formula	space group	functional	remark	result
orthorhombic HoIrGe2	Immm	r²SCAN	-	cell volume V 599.7 Å³; number of formula units Z 8
alpha-Bi2O3	P21/c	MS2	-	cell volume V (Z = 4) 326.8 Å³
orthorhombic W3VN4	Fmm2	PBEsol	-	cell volume V (Z = 8) 621.0 Å³
AlAs (aluminum arsenide)	-	PET-OMat-S (machine-learned potential)	-	cell volume V (Z = 4) 188.4 Å³
triclinic Cu11O8(AsO4)2	P-1	r2SCANh	-	cell volume V 311.2 Å³; number of atoms in the cell 29; volume per atom 10.73 Å³
LaY2Ag6Al6	Fmmm	PET-OMat-S (machine-learned potential)	-	cell volume V (60 atoms) 1248 Å³
orthorhombic ordered Hf0.75Ti0.25Ge	Cmmm	AM05	-	cell volume V 299.6 Å³; number of atoms in the cell 16; volume per atom 18.73 Å³
monoclinic Hf4Cu11Ni	Cm	PBEsol	-	cell volume V 435.0 Å³; number of atoms in the cell 32
hexagonal ZnZrPd2	P63/mmc	PET-OMAD-S (machine-learned potential)	-	cell volume V 132.8 Å³; number of formula units Z 2; volume per atom 16.60 Å³
orthorhombic ordered Sn0.25Si0.25Ge0.5O2	Imm2	TPSS	-	cell volume V 238.2 Å³; number of atoms in the cell 24; volume per atom 9.927 Å³
Na9Ga4	Cmcm	r²SCAN	-	cell volume V 1344 Å³; number of atoms in the cell 52
tetragonal NiAg6	I4/mmm	PBEsol	-	cell volume V 220.0 Å³; number of formula units Z 2
triclinic C9H12BIO5	P-1	r2SCAN+rVV10	-	cell volume V 551.0 Å³; number of atoms in the cell 56; volume per atom 9.840 Å³
monoclinic Co2Fe2Ni3	Cm	SevenNet-l3i5 (machine-learned potential)	-	cell volume V (14 atoms) 152.0 Å³; volume per atom 10.86 Å³
tetragonal W2ReO9	P4/mmm	PET-OMat-S (machine-learned potential)	-	cell volume V (Z = 1) 169.6 Å³
tetragonal Pt2Ni2AgRu3	I4mm	PBEsol	doubtful: it relaxed to a cell whose proportions differ from the given one's by over 8%	cell volume V (Z = 2) 214.7 Å³
orthorhombic Pb3CGe2	F222	PET-OMAD-S (machine-learned potential)	-	cell volume V (24 atoms) 642.8 Å³
Yb2CdS4 thiospinel	-	HSEsol	-	cell volume V (Z = 8) 1335 Å³
orthorhombic KTlCu2Cl4	I222	LDA	-	cell volume V (16 atoms) 373.5 Å³
C40 TiSi2	P6222	PBEsol	-	cell volume V (9 atoms) 124.4 Å³; volume per atom 13.82 Å³
monoclinic Al3Ga3PAs2Sb3	Cm	PBEsol	-	cell volume V (Z = 2) 607.5 Å³
triclinic Pd4Se4Te3S	P1	PET-OMAD-S (machine-learned potential)	-	cell volume V 249.6 Å³; number of formula units Z 1
tetragonal Li5Hg2As3Se12	I-4	r²SCAN	-	cell volume V (Z = 2) 1111 Å³
tetragonal Cs2Mg5Sn3	I4/mmm	PBEsol	-	cell volume V (Z = 2) 614.8 Å³; volume per atom 30.74 Å³
In4Bi2Se9	P-1	rev-vdW-DF2	-	cell volume V (15 atoms) 403.0 Å³
trigonal PbRuTeO6	P312	LAK	-	cell volume V (Z = 1) 130.5 Å³
tetragonal BaMgTiSe4	P4/nbm	r²SCAN	-	cell volume V 442.5 Å³; number of atoms in the cell 14; volume per atom 31.61 Å³
monoclinic Mg5CdSe6	C2/m	HSE06	-	cell volume V 499.1 Å³; number of atoms in the cell 24
rhombohedral NiCu2Mn2O6	R3	PBEsol	-	cell volume V (hexagonal axes, 33 atoms) 317.6 Å³
tetragonal Mn3ZnF8	P-42m	SevenNet-0 (machine-learned potential)	-	cell volume V (Z = 1) 146.1 Å³; volume per atom 12.18 Å³
orthorhombic LaTaN2O	Fmmm	PBEsol	-	cell volume V 516.9 Å³; number of atoms in the cell 40
NbCrMo2C2N2	P-3m1	optPBE-vdW	-	cell volume V 162.5 Å³; number of atoms in the cell 16; volume per atom 10.16 Å³